formula & symmetry & case & method & remark & formation energy [eV/atom] \\
\hline
In2Ga5Sn2 & C2/m & - & DFT-r2SCAN & - & 0.11 \\
V$_2$O$_3$F & Amm2 & - & r²SCAN+U & - & -2.67 \\
BaRuCoAs$_2$ & I-4m2 & - & DFT-r2SCAN & - & -0.72 \\
MgNiPdSn & F-43m & - & DFT-r2SCAN & - & -0.42 \\
Ag$_3$NiCl$_6$ & R-3 & - & r²SCAN+U & - & -0.69 \\
In2CF2 & P-3m1 & - & DFT (LDA) & - & -0.91 \\
Fe$_4$NiGa$_2$ & R-3m & - & DFT-r2SCAN & - & -0.15 \\
CsPbInCl6 & P312 & - & rev-vdW-DF2 & doubtful: it includes the strain energy of another functional's geometry & -1.47 \\
MnRuIrAl & F-43m & - & DFT-r2SCAN & - & -0.66 \\
YLuGe$_2$ & Pmma & (1+1) SL & WC & doubtful: it includes the strain energy of another functional's geometry & -0.90 \\
FeAu$_2$Cu & P4/mmm & - & DFT (LDA) & doubtful: it includes the strain energy of another functional's geometry & 0.11 \\
Hf$_2$Pd$_2$GaBi & P-4m2 & - & DFT-HSE06 & - & -0.70 \\